Formula, Space group, Theory, Result
Ge4Pb3Si, P-43m, PET-MAD-S 1.6 (machine-learned potential), unit cell volume (8 atoms) 233.5 Å³
C5H8Se3, C2/c, HSE06+D3, unit cell volume (64 atoms) 865.7 Å³; volume per atom 13.53 Å³